Task: estimate the PET-OMAD-S (machine-learned potential) result for antiperovskite Ca$_3$NSb (remark: without LO-TO splitting).
Answer: maximum zone-center phonon frequency (no LO-TO splitting) 325 cm-1

Task: estimate the rev-vdW-DF2 result for rock-salt zirconium nitride (remark: without LO-TO splitting).
Answer: maximum zone-center phonon frequency (no LO-TO splitting) 494 cm-1

Q: What does DFT (PBEsol) give for ordered Sc$_{0.5}$Ga$_{0.5}$N in P3m1, no. 156 (external pressure of 5 GPa) (remark: without LO-TO splitting)?
A: The maximum zone-center phonon frequency (no LO-TO splitting) is 635 cm-1.

Task: estimate the MACE-MPA-0 (machine-learned potential) result for NaTl-type InNa (remark: without LO-TO splitting).
Answer: maximum zone-center phonon frequency (no LO-TO splitting) 161 cm-1